r²SCAN run on tetragonal Cd3ZnS4 (P-4m2) finished: volume of the conventional unit cell = 190.5 Å³, number of formula units Z = 1, volume per atom = 23.81 Å³
r²SCAN-L run on chalcopyrite-type CuPN2 finished: conventional cell volume = 154.3 Å³, number of atoms in the cell = 16
GGA-PBEsol run on orthorhombic Sc3Al2N5 (Immm) finished: unit cell volume = 203.4 Å³, number of formula units Z = 2
PET-OMat-S (machine-learned potential) run on Cu3Au-type ZrPt3 finished: unit cell volume = 66.16 Å³, number of atoms in the cell = 4
r²SCAN+U+rVV10 run on monoclinic Pb3FeAs8O24 (C2/m) finished: cell volume = 856.8 Å³, number of formula units Z = 2
r²SCAN run on orthorhombic strontium tetraborate (SrB4O7) (Pmn2_1) finished: volume of the conventional unit cell = 201.1 Å³, number of formula units Z = 2
r²SCAN run on Ga2PSb (Pmc21) finished: volume of the conventional unit cell = 193.7 Å³, number of atoms in the cell = 8
r²SCAN run on orthorhombic Hf2Co2Ga (Immm) finished: volume of the unit cell (10 atoms) = 155.6 Å³
GGA-PBEsol run on CaSrZn2Sn2 (P-3m1) finished: unit cell volume (6 atoms) = 150.6 Å³
GGA-PBE run on hexagonal ZrRuV (P-62m) finished: cell volume (Z = 3) = 152.1 Å³, volume per atom = 16.90 Å³
r²SCAN run on Ni (Im-3m) finished: cell volume V (2 atoms) = 21.18 Å³, volume per atom = 10.59 Å³
PET-OMat-S (machine-learned potential) run on Ti2PdAg (Fm-3m) finished: cell volume = 268.8 Å³, number of formula units Z = 4, volume per atom = 16.80 Å³
r²SCAN+SOC run on tetragonal YCu4Si2 (I4/mmm) finished: unit-cell volume (Z = 2) = 195.1 Å³, volume per atom = 13.94 Å³
HSE run on triclinic copper(II) tungstate (remark: not the ground state) finished: unit cell volume (Z = 2) = 136.7 Å³
LDA run on tetragonal ordered Hf0.5Ti0.5O2 (I-4m2) finished: cell volume (12 atoms) = 147.5 Å³, volume per atom = 12.29 Å³
GGA-PBEsol run on Pd5Ag4 (I4/mmm) finished: unit cell volume = 277.0 Å³, number of atoms in the cell = 18, volume per atom = 15.39 Å³
HSE run on tetragonal barium monoxide (BaO) (P4_2/mnm) finished: volume of the conventional unit cell = 217.0 Å³, number of atoms in the cell = 8, volume per atom = 27.12 Å³
LDA run on monoclinic ordered Zr0.5Ti0.5Cl4 (P2) finished: cell volume V (10 atoms) = 233.1 Å³
GGA-PBE run on trigonal Sn2(BO3)Br (P321) finished: volume of the conventional unit cell (Z = 1) = 142.0 Å³, volume per atom = 20.29 Å³
PET-MAD-S 1.6+D3(BJ) (machine-learned potential) run on KGe3P3 (Pmc21) finished: unit-cell volume = 348.3 Å³, number of atoms in the cell = 14, volume per atom = 24.88 Å³
optB88-vdW+U run on cubic indium(I) oxide (In2O) (Pn-3m) finished: conventional cell volume = 136.1 Å³, number of atoms in the cell = 6, volume per atom = 22.69 Å³
PBE+D3(BJ) run on trigonal Sn2Re2S7Se (P3m1) finished: unit-cell volume = 239.3 Å³, number of formula units Z = 1
SevenNet-l3i5 (machine-learned potential) run on Rh2Ni3 (Immm) finished: unit cell volume = 124.1 Å³, number of formula units Z = 2
GGA-PBEsol run on monoclinic Cd3In3Bi3SeS2 (Cm) finished: cell volume = 762.1 Å³, number of atoms in the cell = 24, volume per atom = 31.75 Å³
r²SCAN run on hexagonal Zr6NiZn2 (P-62m) finished: unit cell volume (9 atoms) = 178.2 Å³, volume per atom = 19.80 Å³
r²SCAN run on monoclinic NiIr3 (C2/m) finished: cell volume = 107.7 Å³, number of formula units Z = 2
HSE run on monoclinic K2Na2SnO4 (C2/m) finished: unit cell volume = 287.1 Å³, number of formula units Z = 2
GGA-PBEsol run on cubic MgHfNi4 (F-43m) finished: cell volume (Z = 4) = 308.2 Å³
r²SCAN run on α-quartz silicon dioxide (P3_221) finished: unit cell volume = 113.9 Å³, number of formula units Z = 3
PBE+D3 run on hexagonal Sc5Si3 (P6_3/mcm) finished: conventional cell volume (Z = 2) = 302.1 Å³
r²SCAN run on triclinic disodium dichromate (Na2Cr2O7) (P-1) finished: cell volume V (22 atoms) = 312.6 Å³
r²SCAN+rVV10 run on LiAgBa2O4 (P4/mmm) finished: cell volume (8 atoms) = 126.1 Å³